Simulation summary

- ruthenium monoboride (space group P6̄m2), +1% biaxial strain in the (10-10) plane: r2SCAN (remark: without LO-TO splitting) highest phonon wavenumber at q = 0 (without LO–TO splitting) 530 cm^-1